DFT results

Q: What does PET-MAD-S 1.6 (machine-learned potential) give for RbGaPH in P3m1?
A: The lowest optical phonon at the zone centre (negative if imaginary) is 88.61 cm⁻¹.

Q: What does PBEsol give for PtS in P42/mmc (-1.5% biaxial strain in the (100) plane)?
A: The lowest optical phonon at the zone centre (negative if imaginary) is 107.8 cm⁻¹.

Q: What does PET-OMat-S (machine-learned potential) give for Hf3TiPb2 in Fmm2?
A: The lowest optical phonon at the zone centre (negative if imaginary) is -38.88 cm⁻¹.

Task: estimate the SevenNet-0 (machine-learned potential) result for orthorhombic Li<sub>2</sub>Ga in Cmcm.
Answer: lowest optical phonon at the zone centre (negative if imaginary) 16.17 cm⁻¹

Task: estimate the LDA result for β-moly disilicide (sheared by +5.4% between the [1-100] and [0001] axes).
Answer: lowest optical phonon at the zone centre (negative if imaginary) 198.0 cm⁻¹

Q: What does PBEsol give for rhombohedral LaAuCo<sub>2</sub> in R3m?
A: The lowest optical phonon at the zone centre (negative if imaginary) is 78.11 cm⁻¹.

Q: What does r²SCAN give for BaRhO6I in P312 (+6.75% shear strain between [11-20] and [0001])?
A: The lowest optical phonon at the zone centre (negative if imaginary) is 58.67 cm⁻¹, the mean electronic relative permittivity is 4.324 and the long-wavelength refractive index (mean over directions) is 2.079.

Task: estimate the r²SCAN result for tetragonal SrFeCoSi<sub>2</sub> in I-4m2 ((001)-plane biaxial strain: +1.5%).
Answer: lowest optical phonon at the zone centre (negative if imaginary) 147.0 cm⁻¹